Calculated properties

DFT-r2SCAN predicts that La$_{3}$Pt$_{3}$As$_{4}$ [No. 220] has a unit cell volume of 904.1 Å³ and a number of formula units Z of 4.

DFT-r2SCAN gives CrNi$_{3}$Rh$_{12}$ [No. 123] a unit cell volume (Z = 1) of 211.8 Å³.

vdW-DF2 gives tetragonal CsAuI$_{3}$ perovskite [No. 139] a unit cell volume (20 atoms) of 935.8 Å³.

rVV10 gives Ti$_{2}$CF$_{2}$ MXene a unit cell volume (Z = 1) of 57.05 Å³ and a volume per atom of 11.41 Å³.

DFT-r2SCAN gives Mn$_{4}$TlAs$_{3}$ [No. 123] a unit cell volume of 174.3 Å³ and a number of formula units Z of 1.

SevenNet-l3i5 (machine-learned potential) gives Ta2Nb4C3 [P-3m1] a unit cell volume of 128.4 Å³ and a number of atoms in the cell of 9.

PET-OMAD-S (machine-learned potential) gives Mg$_{2}$ZnN$_{2}$ [No. 139] a unit cell volume of 118.4 Å³ and a number of atoms in the cell of 10.

DFT-r2SCAN predicts that Ba$_{2}$CaZn$_{3}$Ge$_{4}$ [No. 115] has a unit cell volume of 238.1 Å³ and a number of atoms in the cell of 10.